First-principles data

DFT-r2SCAN gives Sc2NbNi9 in P63/mmc a unit cell volume of 293.5 Å³, a number of atoms in the cell of 24 and a volume per atom of 12.23 Å³.
DFT-r2SCAN predicts that NaLi2KI4 in I-42m has a cell volume of 668.9 Å³ and a number of atoms in the cell of 16.
DFT-r2SCAN predicts that RbPtTl3 in Pm-3m has a unit-cell volume (Z = 1) of 161.7 Å³.
DFT-PBEsol predicts that Zr2VGe6 in C222 has a conventional cell volume (18 atoms) of 297.6 Å³.
r2SCAN+rVV10 gives Zn4Ni4Co4ZrHf3 in P-43m, #215 a unit cell volume of 212.7 Å³ and a number of formula units Z of 1.
r2SCAN+rVV10 gives SnCd4Ge2SiAs8 in P2, #3 a conventional cell volume of 405.6 Å³ and a number of formula units Z of 1.
MACE-MPA-0 (machine-learned potential) predicts that Sc2Al3Ge in R-3m has a cell volume V (hexagonal axes) of 324.9 Å³ and a number of formula units Z of 3.
DFT-r2SCAN gives CuKF4 in P21/c, #14 a cell volume (Z = 4) of 358.3 Å³.
SevenNet-0 (machine-learned potential) gives SrNbNO2 in I4cm a cell volume of 273.3 Å³ and a number of atoms in the cell of 20.
r2SCAN+rVV10 gives tachyhydrite (CaMg2Cl6·12H2O) a unit cell volume (hexagonal axes, 135 atoms) of 1480 Å³.
DFT-r2SCAN gives inyoite (CaB3O3(OH)5·4H2O) a unit cell volume (Z = 4) of 957.0 Å³.
DFT-PBE predicts that PtMnF8 in Imm2, #44 has a unit-cell volume (Z = 2) of 261.6 Å³.
MACE-MPA-0 (machine-learned potential) gives AlOsO4 in P21/c, #14 a conventional cell volume (12 atoms) of 119.5 Å³ and a volume per atom of 9.960 Å³.
DFT-r2SCAN predicts that GaPdIrZr in F-43m, #216 has a unit cell volume of 259.2 Å³ and a number of atoms in the cell of 16.
r2SCAN+D3(BJ) gives In3AlO6 in R-3 a unit-cell volume (hexagonal axes) of 703.8 Å³, a number of atoms in the cell of 60 and a volume per atom of 11.73 Å³.
rev-vdW-DF2 predicts that CsCuCl2 in P4/nmm has a unit cell volume (8 atoms) of 219.8 Å³.
DFT (LDA) predicts that TlRb2NaF6 in R-3, #148 has a unit cell volume (hexagonal axes, Z = 3) of 479.9 Å³.
DFT-r2SCAN gives Sr3Pt4As4 in Pmmm a conventional cell volume of 237.5 Å³ and a number of atoms in the cell of 11.
DFT-r2SCAN gives Am5AgS8 in I-4, #82 a cell volume V (28 atoms) of 602.8 Å³.
DFT (LDA) gives PtZrS2Se2 in C2/m, #12 a cell volume of 240.9 Å³ and a number of formula units Z of 2.
r2SCAN+rVV10 predicts that Cr3Cs3Te4 in P63/m, #176 has a volume of the unit cell (Z = 2) of 730.0 Å³.
DFT-r2SCAN predicts that CuPtO2 in R-3m, #166 has a volume of the conventional unit cell (hexagonal axes) of 132.5 Å³, a number of formula units Z of 3 and a volume per atom of 11.04 Å³.
DFT-r2SCAN predicts that SnSi4CGe4 in I-4m2, #119 has a unit cell volume (Z = 2) of 399.2 Å³ and a volume per atom of 19.96 Å³.
r2SCAN+U gives VCrO3 in P1, #1 a cell volume V of 198.8 Å³ and a number of atoms in the cell of 20.
DFT-PBEsol predicts that VOSe in Cmmm has a cell volume V of 166.9 Å³, a number of formula units Z of 4 and a volume per atom of 13.91 Å³.
DFT-r2SCAN predicts that BaCuF6 in R-3m has a unit cell volume (hexagonal axes) of 327.1 Å³ and a number of atoms in the cell of 24.
PET-OMAD-S (machine-learned potential) gives Cu2Y2Te in P-6m2, #187 a unit cell volume of 112.2 Å³ and a number of atoms in the cell of 5.
DFT-PBEsol gives AgCaSrP in F-43m, #216 a conventional cell volume (16 atoms) of 383.6 Å³.
DFT-PBE gives Ga2NP in P-4m2, #115 a cell volume V (8 atoms) of 126.9 Å³.
r2SCAN+rVV10 predicts that Ag2BaSiSe4 in I-42m, #121 has a volume of the unit cell (Z = 2) of 411.2 Å³.
DFT-r2SCAN gives Co9V2Nb in P4/mmm, #123 a volume of the unit cell (12 atoms) of 134.4 Å³.
r2SCAN+rVV10 gives SnAgCaTe3 in P21/m, #11 a unit cell volume (Z = 2) of 352.7 Å³.